hexagonal BaCo2In9 in P6/mmm, No. 191 by r²SCAN → λ at the reflectance dip 550 nm, reflectance at the dip minimum 59 %
Y3IrAu2 in P4/mmm by r²SCAN → λ at the reflectance dip 490 nm, reflectance at the dip minimum 33 %
tetragonal YAuSb2 in P4/nmm, No. 129 by r²SCAN → λ at the reflectance dip 690 nm, reflectance at the dip minimum 55 %
Ba2NiC2 in P-3m1 by r²SCAN → λ at the reflectance dip 690 nm, reflectance at the dip minimum 33 %
Y2CuAl in Fm-3m by r²SCAN → λ at the reflectance dip 390 nm, reflectance at the dip minimum 41 %
ScZn3 in Fm-3m by r²SCAN → λ at the reflectance dip 540 nm, reflectance at the dip minimum 47 %
tetragonal VNiZn in I4mm, No. 107 by r²SCAN → λ at the reflectance dip 610 nm, reflectance at the dip minimum 51 %
cubic MgNi3B in Pm-3m, No. 221 by r²SCAN → λ at the reflectance dip 430 nm, reflectance at the dip minimum 41 %
orthorhombic TbCoC2 in Amm2, No. 38 by r²SCAN → λ at the reflectance dip 570 nm, reflectance at the dip minimum 33 %
hexagonal ScHf3Zr3 in P63/m, No. 176 by r²SCAN → λ at the reflectance dip 740 nm, reflectance at the dip minimum 55 %
tetragonal HfMoN in P4/nmm, No. 129 by r²SCAN → λ at the reflectance dip 560 nm, reflectance at the dip minimum 38 %
orthorhombic Nb5Sb in Cmmm, No. 65 by r²SCAN → λ at the reflectance dip 440 nm, reflectance at the dip minimum 50 %